Calculated properties

r2SCAN with HSE06 band edges predicts that TiN on InGaP2(001) (remark: this method failed a lab check: a barrier's change between two contacts on one III–V crystal; this method failed a lab check: a barrier's change between two nitrides or other such compounds on Si or Ge) has an n-type barrier height of 1.06 eV and a p-type barrier height of 0.677 eV.

r2SCAN+rVV10 with HSE06 band edges predicts that Pnma TiSi(110) on Pnma YCrO3(100) (remark: this method failed a lab check: a barrier's change between two metals on one substrate) has an n-type barrier height of 1.66 eV and a p-type barrier height of 2.77 eV.

r2SCAN with hybrid band edges predicts that the amorphous Ba0.9Al0.1O1.05/4H-SiC interface (remark: a learned potential made the glass; this method failed a lab check: barrier for electrons) has a conduction band offset (Ba0.9Al0.1O1.05 relative to 4H-SiC) of -0.175 eV.

r2SCAN with HSE06 band edges predicts that RuAl on GaAs(001) (remark: this method failed a lab check: a barrier's change between two contacts on one III–V crystal; this method failed a lab check: a barrier's change between two nitrides or other such compounds on Si or Ge) has an n-type barrier height of 0.826 eV and a p-type barrier height of 0.399 eV.

r2SCAN+rVV10 with HSE06 band edges gives Fm-3m Cu(111) on F-43m ZnS(111)B, fit 4 (remark: this method failed a lab check: a barrier's change between two metals on one substrate) an n-type barrier height of 1.63 eV and a p-type barrier height of 1.78 eV. In experiments on Cu on ZnS, the Schottky barrier for electrons is 1.75 eV (300 K, vacuum cleaved, photoresponse).

r2SCAN+rVV10 with HSE06 band edges gives Bi(0001) on HfO2(110) (polar orthorhombic hafnia structure) an n-type barrier height of 3.04 eV.

r2SCAN with HSE06 band edges predicts that indium triphosphide on a gallium phosphide (110) substrate (remark: this method failed its lab check) has an n-type barrier height of 1.21 eV and a p-type barrier height of 1.02 eV.

r2SCAN+rVV10 with HSE06 band edges gives Im-3m Na(110) on P21/m V2O5(001) (remark: this method failed a lab check: a barrier's change between two metals on one substrate) an n-type barrier height of 0.27 eV and a p-type barrier height of 2.56 eV.

r2SCAN with HSE06 band edges gives La5Si3 on Ge(111) an n-type barrier height of 0.47 eV and a p-type barrier height of 0.18 eV.

r2SCAN with HSE06 band edges predicts that scandium arsenide on a CdZnTe2 (001) substrate (remark: this method failed a lab check: a barrier's change between two contacts on one III–V crystal; this method failed a lab check: a barrier's change between two nitrides or other such compounds on Si or Ge) has an n-type barrier height of 0.42 eV and a p-type barrier height of 1.06 eV.

r2SCAN with HSE06 band edges predicts that Ru2Si on a SiGe (110) substrate has an n-type barrier height of 0.855 eV and a p-type barrier height of 0.179 eV.

r2SCAN+rVV10 with HSE06 band edges gives Pt3Ge (101) on an yttrium oxyfluoride (0001) substrate (remark: this method failed a lab check: a barrier's change between two metals on one substrate) an n-type barrier height of 3.55 eV and a p-type barrier height of 3.11 eV.

r2SCAN+rVV10 with HSE06 band edges predicts that monolayer phosphorene on Cd(0001) (remark: this method failed a lab check: a barrier's change between two contacts, against spectra) has an n-type barrier height of 0.312 eV and a p-type barrier height of 1.21 eV.

r2SCAN+rVV10 with HSE06 band edges gives niobium carbide (100) on a cubic gallium nitride (100) substrate (remark: this method failed a lab check: a barrier's change between two metals on one substrate) an n-type barrier height of 1.70 eV and a p-type barrier height of 1.31 eV.

r2SCAN+rVV10 with HSE06 band edges predicts that the rhodium (111)/platinum ditelluride monolayer junction (remark: this method failed a lab check: a barrier's change between two contacts, against spectra) has an n-type barrier height of 1.062 eV and a p-type barrier height of -0.411 eV.

r2SCAN+rVV10 with HSE06 band edges gives Nb2Se3 (10-1) on a copper niobium selenide (110) substrate (remark: this method failed a lab check: a barrier's change between two metals on one substrate) an n-type barrier height of 1.62 eV and a p-type barrier height of 0.53 eV.

r2SCAN+rVV10 with HSE06 band edges gives nickel (111) on top of calcium oxide (001) an n-type barrier height of 2.82 eV.

r2SCAN+rVV10 with HSE06 band edges predicts that zirconium (0001) on top of YLF (112) has an n-type barrier height of 3.19 eV.

r2SCAN with HSE06 band edges predicts that tantalum nitride on a F-terminated diamond (111) substrate (remark: this method failed its lab check) has an n-type barrier height of 0.38 eV and a p-type barrier height of 4.91 eV.

r2SCAN+rVV10 with HSE06 band edges predicts that platinum (111) on top of yttrium tantalate (−111) has an n-type barrier height of 2.62 eV.

r2SCAN with HSE06 band edges gives hafnium nitride on an AlGaN2 (000-1) substrate (remark: this method failed its lab check) an n-type barrier height of 2.00 eV and a p-type barrier height of 2.18 eV.

r2SCAN+rVV10 with HSE06 band edges predicts that Pnma TiSi(210) on Pca21 HfO2(100) (remark: this method failed a lab check: a barrier's change between two metals on one substrate) has an n-type barrier height of 1.95 eV and a p-type barrier height of 4.09 eV.

r2SCAN with HSE06 band edges gives Y3Ge5 on a germanium (001) substrate an n-type barrier height of 0.395 eV and a p-type barrier height of 0.258 eV.

r2SCAN with HSE06 band edges predicts that TiCu on a gallium phosphide (110) substrate (remark: this method failed its lab check) has an n-type barrier height of 1.22 eV and a p-type barrier height of 1.01 eV.